compound  space group  method  remark  V/N [Å^3/atom]
Co$_{2}$PtSc  P4/mmm, no. 123  GGA-PBEsol  doubtful: it relaxed to a cell whose proportions differ from the given one's by over 8%  13.5